r2SCAN+U predicts that MnAmSbO6 [P-31c, No. 163] has a 3d orbital population per Mn atom (occupied states) of 4.8, a manganese 3d band centre (filled states only, valence band top at zero) of -5.34 eV, a 6d orbital population per Am atom (occupied states) of 1.0, an americium 6d band centre (filled states only, valence band top at zero) of -4.72 eV, a 5f orbital population per Am atom (occupied states) of 6.2 and an americium 5f band centre (filled states only, valence band top at zero) of -0.83 eV.